Computed values

PET-OMat-S (machine-learned potential) run on Co-Cu-Ag compound CoCuAg8 in Cmmm (remark: not the ground state) finished: lowest zone-center optical phonon frequency (negative if imaginary) = 65.48 cm-1
DFT-r2SCAN run on La3Pd2Zn4 in C2/m finished: resistivity × MFP, worst axis = 19.9 ×10⁻¹⁶ Ω m²
MACE-MPA-0 (machine-learned potential) run on K2H6SiO6 in R-3 finished: G_VRH = 10.21 GPa, Hill-averaged Young's modulus = 27.81 GPa, elastic stiffness constant C11 = 50.40 GPa, elastic stiffness constant C12 = 19.72 GPa, elastic stiffness constant C13 = 31.03 GPa, elastic stiffness constant C33 = 38.61 GPa
DFT-r2SCAN run on Ra2La4CuPtO10 in Cmmm finished: effective DOS Nv (T = 300 K) = 3.6e+20 per cm³, energy offset ΔE to the next same-spin valence band = 0.01 eV, absolute VBM↑–VBM↓ separation = 0.06 eV
r²SCAN+rVV10 with HSE06 band edges run on Bi2SiO5(100)/cubic ZnS(100) stack finished: valence band step from ZnS to Bi2SiO5 = -1.56 eV
DFT-PBEsol run on Y2InGe (yttrium indium germanide) in Amm2, on the lattice of La2InGe finished: λep = 0.471, electron mean free path (EMFP) at 300 K = 3.957 nm
r²SCAN+rVV10 run on Pmmn Cu3Ge(100) on Pmc21 AlInN2(110) [wurtzite (10-10)] finished: shortest interfacial contact distance = 1.99 Å, interface dipole Δ = 0.71 eV
r²SCAN shifted to the HSE06 gap run on actinium oxybromide in P4/nmm finished: E_onset (direct absorption, α = 1/μm) = 6.09 eV, theoretical absorption threshold measured from the band-gap energy = 0.63 eV, E_onset (direct absorption, α = 10/μm) = 6.85 eV, α_direct at λ = 589 nm = 0.00 per μm, ideal solar conversion efficiency of a 0.5 micron thick PV cell without phonon-assisted absorption = 0.0 %
r²SCAN+rVV10 run on Fm-3m Al(111) on C2/m SrBi2O4(100) finished: shortest interfacial contact distance = 1.84 Å, interface dipole Δ = 1.41 eV
DFT-r2SCAN run on Ca4AlSi3 in Imm2 finished: magnetization M = 0.00 Bohr magnetons per atom
r²SCAN with HSE06 band edges run on Au3SbS3 in R3c, N on S's site finished: unpaired electron number in the q = 0 state = 1, unpaired electron number in the q = -1 state = 0.00
DFT-r2SCAN run on Zn2GaSbO6 in R3, at 600 K finished: cubic anharmonic force as a percentage of the harmonic force at classical thermal displacements = 21, percentage contribution of four-phonon processes to the scattering of heat-carrying phonons = 18, coherence contribution to lattice thermal conductivity in percent = 21